Computed values

r2SCAN+U, harmonic, at constant volume predicts that La<sub>2</sub>MgNiO<sub>6</sub> [No. 12] has a harmonic heat capacity at 298 K by r2SCAN+U of 193 J/(mol K).
r2SCAN+U, harmonic, at constant volume predicts that MgV<sub>2</sub>O<sub>6</sub> [No. 15] has a harmonic heat capacity at 298 K by r2SCAN+U of 160.2 J/(mol K). Experimentally, MgV2O6 (C2/m) has a heat capacity of 39.47 cal/(mol K) (298 K).